Crystal; Symmetry; Method; Result
La2CrTaN5; P21; DFT-r2SCAN; "nearest neighbours (Cr–N) 1.75 Å; nearest neighbours (Ta–N) 1.93 Å; nearest neighbours (La–N) 2.53 Å"
tetragonal ScRuCu₂; P4/mmm; DFT-r2SCAN; "nearest neighbours (Cu–Cu) 2.65 Å; nearest neighbours (Sc–Ru) 2.65 Å"
tetragonal La₂Pd₂Pb; P4/mbm; DFT-r2SCAN; "nearest neighbours (Pd–Pd) 2.80 Å; nearest neighbours (La–Pd) 2.98 Å; nearest neighbours (Pd–Pb) 3.18 Å"
CeBrCl3; C2/m; r2SCAN+rVV10; "nearest neighbours (Ce–Cl) 2.66 Å; nearest neighbours (Ce–Br) 2.79 Å"
tetragonal PrGa₂Al₂; I4/mmm; DFT-r2SCAN; "nearest neighbours (Ga–Ga) 2.50 Å; nearest neighbours (Ga–Al) 2.61 Å; nearest neighbours (Pr–Ga) 3.23 Å"
cubic YScRhIr; F4̄3m; DFT-r2SCAN; "nearest neighbours (Sc–Rh) 2.87 Å; nearest neighbours (Y–Ir) 2.87 Å; nearest neighbours (Y–Rh) 2.87 Å"
Nb5Si3; I4/mcm; DFT-r2SCAN; "nearest neighbours (Si–Si) 2.40 Å; nearest neighbours (Nb–Si) 2.59 Å"
cubic MgMn₂Se₄; Fd3̄m; DFT-r2SCAN; "nearest neighbours (Mg–Se) 2.55 Å; nearest neighbours (Mn–Se) 2.60 Å"